DFT results

compound	symmetry	case	method	remark	result
Fe2Ni3Pd4	C2/m, monoclinic	-	DFT-r2SCAN	-	density of electronic states g(E) within roughly 0.2 eV on either side of the Fermi level 0.749 states/eV per atom; spin polarization near the Fermi level -71.21 %; maximum site-projected spin moment 3.394 μ_B
RaTaNbSe4	Pbcm, orthorhombic	-	AMSET without the carriers' screening of phonons (r2SCAN's bands fitted to HSE06's, with spin-orbit coupling)	-	relative contribution of polar optical phonons to hole scattering in the pure crystal at 600 K 96 %; best-to-worst-axis S²σ ratio at 600 K from AMSET, at the hole concentration that maximises the best-axis S²σ 2.2; AMSET best-axis power factor S²σ at optimal hole doping at 600 K 19.3 μW/(cm K²); p-type conductivity at p = 10¹⁹ cm⁻³ and 600 K (AMSET) 48 S/cm; μh (p = 10¹⁹ cm⁻³, 600 K, AMSET) 30 cm² V⁻¹ s⁻¹
NaTlCdF6	P4_2nm, tetragonal	-	DFT-r2SCAN	-	Tl 6s orbital occupancy per atom 0.6; Tl 6s-band center vs. VBM (occupied states) -4.58 eV; Tl 6p orbital occupancy per atom 0.5; Tl 6p-band center vs. VBM (occupied states) -2.31 eV; Cd 4d orbital occupancy per atom 9.9; Cd 4d-band center vs. VBM (occupied states) -4.57 eV
Nd2Mn2O7	Cmc2_1, orthorhombic	-	r2SCAN+U	-	mass density 6.65 g/cm^3; E_compound − E_competing phases 12 meV/atom
CdRh2In	Fm-3m	-	SG4	without LO-TO splitting	top zone-centre optical mode 197 cm-1
hcp Ti	-	-2% uniaxial deformation along [0001]	DFT (LDA)	-	density of electronic states g(E) within roughly 0.2 eV on either side of the Fermi level 1.140 states/eV per atom; average vF 2.660 10⁵ m/s; E_strain 2.837 meV/atom; uniaxial tensile stress (negative in compression) -3.029 GPa
Ba2FeReO6	I4/mmm	-	r2SCAN+U	-	log-log slope of magnetic moment versus volume -0.06
NiP3 on AlGaN2(0001)	-	-	r2SCAN with HSE06 band edges	this method failed its lab check	ΦBn 1.78 eV; ΦBp 2.40 eV